Calculated properties

According to revPBE, Ti4CN3 in Pm-3m has a density of states within about 0.4 eV of the Fermi energy of 0.356 states/eV per atom.

At the DFT (PBEsol) level, body-centered cubic molybdenum shows a density of states within about 0.4 eV of the Fermi energy of 0.645 states/eV per atom, a VRH shear modulus G of 126.5 GPa, a Young's modulus (Voigt–Reuss–Hill average) of 329.9 GPa, an elastic stiffness constant C$_{11}$ of 495.3 GPa, an elastic stiffness constant C$_{12}$ of 173.7 GPa and an elastic stiffness constant C$_{44}$ of 107.6 GPa. Measurements on Mo (Im-3m) find a shear modulus of 120 GPa (bcc), a Young's modulus of 331 GPa (wire), a C11 of 450.02 GPa (bcc), a C12 of 167.6 GPa (single crystal, 300 K, adiabatic) and a C44 of 109 GPa (bcc, single crystal).

According to DFT (LDA), silicon-II has a density of states within about 0.4 eV of the Fermi energy of 0.379 states/eV per atom.

At the DFT (PBEsol) level, a B$_\text{N}$ center in V$_{3}$GeN in Cmcm (1-in-6 replacement) shows a density of states within about 0.4 eV of the Fermi energy of 0.751 states/eV per atom.

At the DFT (PBEsol) level, Sn$_{2}$GeSi$_{7}$C$_{2}$ in Cm shows a density of states within about 0.4 eV of the Fermi energy of 0.188 states/eV per atom.

According to DFT (r2SCAN), Nb$_{6}$GaSn in Pm$\bar{3}$ has a density of states within about 0.4 eV of the Fermi energy of 1.142 states/eV per atom and a maximum zone-centre phonon frequency ω$_{max}$ of the modelled cell of 209.7 1/cm.

At the DFT (LDA) level, NbSiC2 in P63mc shows a density of states within about 0.4 eV of the Fermi energy of 0.397 states/eV per atom.

At the DFT (PBEsol) level, TiMo$_{2}$B$_{6}$ in R$\bar{3}$m shows a density of states within about 0.4 eV of the Fermi energy of 0.399 states/eV per atom, a VRH shear modulus G of 194.7 GPa, a Young's modulus (Voigt–Reuss–Hill average) of 478.9 GPa, a maximum zone-centre phonon frequency ω$_{max}$ of the modelled cell of 891.4 1/cm, an enthalpy of mixing ΔH$_{mix}$ from the P6/mmm end members MoB$_{2}$ and TiB$_{2}$ of -28.81 meV per atom and a Poisson's ratio (Voigt–Reuss–Hill average) of 0.230.

According to DFT (PBEsol), a W$_\text{Zr}$ center in Hf$_{3}$Zr$_{2}$N$_{5}$ in C2/m (1-in-6 replacement) has a density of states within about 0.4 eV of the Fermi energy of 0.318 states/eV per atom.

According to r²SCAN+rVV10, NbSnS$_{2}$Se$_{2}$ in P3m1 has a density of states within about 0.4 eV of the Fermi energy of 0.317 states/eV per atom.

According to SCAN, TaNbIr$_{6}$ in Fm$\bar{3}$m has a density of states within about 0.4 eV of the Fermi energy of 0.347 states/eV per atom.

According to DFT (r2SCAN), a neutral V$_\text{Se}$ center (next to 3 W) in NbWSe$_{4}$ in P$\bar{6}$m2 (cell size N$_{atoms}$ = 24) (remark: doubtful) has a density of states within about 0.4 eV of the Fermi energy of 0.458 states/eV per atom.

According to DFT (PBE), hcp gold in P6$_{3}$/mmc (remark: doubtful) has a density of states within about 0.4 eV of the Fermi energy of 0.301 states/eV per atom.

According to DFT (PBE), a neutral C vacancy (site 1 of 3) in Ti8C5 in R-3m (26-atom cell) has a density of states within about 0.4 eV of the Fermi energy of 0.636 states/eV per atom.

According to DFT (r2SCAN), a Cd$_\text{Sn}$ center (site 1 of 2) in AgCu$_{5}$Sn$_{2}$ in Pmm2 (x_Cd = 25%) has a density of states within about 0.4 eV of the Fermi energy of 0.269 states/eV per atom.

According to rev-vdW-DF2, ZrTaC$_{2}$ in P4/mmm ((1+1) SL) (remark: doubtful) has a density of states within about 0.4 eV of the Fermi energy of 0.282 states/eV per atom.

According to vdW-DF2, NbMo in P4/mmm (3 + 3 superlattice) has a density of states within about 0.4 eV of the Fermi energy of 0.753 states/eV per atom.

According to DFT (PBEsol), MgBe in Pmma has a density of states within about 0.4 eV of the Fermi energy of 0.240 states/eV per atom and a maximum zone-centre phonon frequency ω$_{max}$ of the modelled cell of 427.3 1/cm.

At the DFT (PBEsol) level, Y$_{3}$MgTl$_{2}$ in P$\bar{3}$m1 shows a density of states within about 0.4 eV of the Fermi energy of 0.657 states/eV per atom, a VRH shear modulus G of 29.48 GPa, a Young's modulus (Voigt–Reuss–Hill average) of 76.05 GPa, a maximum zone-centre phonon frequency ω$_{max}$ of the modelled cell of 238.8 1/cm, an enthalpy of mixing ΔH$_{mix}$ from the Pm$\bar{3}$m end members YTl and YMg of -52.09 meV per atom and a Poisson's ratio (Voigt–Reuss–Hill average) of 0.290.

At the revTPSS level, SrMg$_{2}$ Laves phase shows a density of states within about 0.4 eV of the Fermi energy of 0.730 states/eV per atom.

According to WC, AuCu3-type lanthanum tristannide has a density of states within about 0.4 eV of the Fermi energy of 0.556 states/eV per atom.

According to RPBE, TiTaC$_{2}$ in Imma has a density of states within about 0.4 eV of the Fermi energy of 0.286 states/eV per atom.

At the revPBE level, ZrNbCN in P4/mmm ((1+1) SL) shows a density of states within about 0.4 eV of the Fermi energy of 0.380 states/eV per atom.

At the rSCAN level, Nb in Im-3m shows a density of states within about 0.4 eV of the Fermi energy of 1.289 states/eV per atom.

At the DFT (PBEsol) level, hcp aluminum in P6$_{3}$/mmc shows a density of states within about 0.4 eV of the Fermi energy of 0.410 states/eV per atom.

According to DFT (PBE), CoNi$_{3}$Si$_{8}$ in Pm$\bar{3}$m (remark: doubtful) has a density of states within about 0.4 eV of the Fermi energy of 0.184 states/eV per atom and an enthalpy of mixing ΔH$_{mix}$ from the Fm$\bar{3}$m end members CoSi$_{2}$ and NiSi$_{2}$ of -31.02 meV per atom.

According to vdW-DF, W substituting for Mo in Mo4GaS8 in F-43m (1 in 8) (remark: doubtful) has a density of states within about 0.4 eV of the Fermi energy of 0.368 states/eV per atom and a near-E$_{F}$ spin polarization of -23.11 %.

At the DFT (PBEsol) level, Ni$_{4}$GeSi$_{3}$ in P2$_{1}$ (6 GPa) shows a density of states within about 0.4 eV of the Fermi energy of 0.268 states/eV per atom.

According to LAK, hcp lithium in P6$_{3}$/mmc has a density of states within about 0.4 eV of the Fermi energy of 0.421 states/eV per atom.

At the PBE+D3(BJ) level, As substituting for S (next to 3 Sn) in TiSnS2Te2 in P3m1 (1 in 8) (remark: doubtful) shows a density of states within about 0.4 eV of the Fermi energy of 0.461 states/eV per atom.

According to DFT (PBEsol), a neutral V$_\text{Mo}$ center in MoAl$_{5}$ in P$\bar{1}$ (cell size N$_{atoms}$ = 36) has a density of states within about 0.4 eV of the Fermi energy of 0.303 states/eV per atom.

According to rev-vdW-DF2, SnSi$_{4}$C$_{3}$Ge$_{2}$ in P3m1 has a density of states within about 0.4 eV of the Fermi energy of 0.166 states/eV per atom.